1. CuAu(101)–KBr(001) interface: r²SCAN+rVV10 (remark: this method failed a lab check: a work of adhesion's change between two substrates) work of separation 0.480 J/m², work of adhesion (at most twice the metal's surface energy) 0.475 J/m², contact angle 131 degrees
2. intermetallic Sr2Au4In3Al (space group P-4m2, #115): r2SCAN states at Fermi level with spin-orbit coupling 0.43 per eV per atom
3. tantalum vanadium oxide (Ta9VO25) (space group I-4, #82), (120) slab, O-terminated, with O, O and O beneath, from the bulk band edges: r2SCAN surface electron affinity 5.05 eV
4. YMgAg (space group P-62m): r2SCAN field gradient Vzz (Y) 2.49 ×10²¹ V/m², field gradient's asymmetry (Y) 0.43, field gradient Vzz (Mg) 0.16 ×10²¹ V/m², field gradient's asymmetry (Mg) 0.89, quadrupole coupling size (Mg) 0.758 MHz, highest NQR line (Mg) 0.204 MHz
5. TiSe2(0001) on top of AlN(10-10), fit 3: r²SCAN+rVV10 (remark: this method failed a lab check: work of separation) work of separation 0.619 J/m²
6. NiCN2 (space group P6_3/mmc, #194): PBEsol+DMFT largest lasting moment of a d shell in the paramagnet 1.662 μB, largest instantaneous moment of a d shell 1.764 μB
7. Zn3BeTe4 (space group P-43m), F on Te's site: HSE06 transition level above valence band (+1/-1) 1.41 eV, transition level below conduction band (+1/-1) 1.37 eV, transition level above valence band (-1/-2) 2.31 eV, transition level below conduction band (-1/-2) 0.47 eV, transition level above valence band (-2/-3) 2.69 eV, transition level below conduction band (-2/-3) 0.09 eV
8. intermetallic Ba2Ag4Zn3Ga (space group P-4m2, #115): r2SCAN states at the Fermi level 0.48 per eV per atom
9. sodium thallium bromide (Na2TlBr5) (space group Cmcm, #63): r²SCAN+rVV10 mean Bader basin volume (Na) 10.0 Å³, mean Bader basin volume (Tl) 20.0 Å³, mean Bader basin volume (Br) 41.4 Å³
10. Ti4Al2CO (space group P-3m1, #164): r2SCAN plasma frequency 2.79 eV, rms Fermi velocity 3.17 ×10⁵ m/s, resistivity times mean free path 21.2 ×10⁻¹⁶ Ω m², lowest plasma frequency 1.30 eV, highest plasma frequency 3.29 eV, resistivity times mean free path along best axis 15.4 ×10⁻¹⁶ Ω m²
11. intermetallic Gd3Os(010) surface (space group Pnma, #62): r2SCAN surface energy 0.95 J/m²
12. thallium copper fluoride (TlCuF5) (space group C2/c, #15): r2SCAN mean electron effective mass 9.90 electron masses